First-principles data

[DFT-r2SCAN] Co8H (space group Fm-3m): net magnetic moment = 14.51 μB per formula unit
[DFT-HSE06] BaO3Sr2 (space group P-3m1): net magnetic moment = 0.00 μB per formula unit
[DFT-PBEsol] In2SrTl2 (space group I4/mmm): net magnetic moment = 0.00 μB per formula unit
[DFT-r2SCAN] Au2BiCa5 (space group I4/mcm): net magnetic moment = 0.36 μB per formula unit
[r2SCAN+D4] BrClHg2 (space group I4mm): net magnetic moment = 0.00 μB per formula unit
[r2SCAN+rVV10] CsP3Pt4 (space group P4/mmm): net magnetic moment = 0.00 μB per formula unit
[DFT-r2SCAN] Ni2PdPt2Ru (space group I4mm) (remark: another spin order may be lower): net magnetic moment = 2.02 μB per formula unit
[DFT-PBE] AgAl2Ti (space group Fm-3m) (remark: another spin order may be lower): net magnetic moment = 0.72 μB per formula unit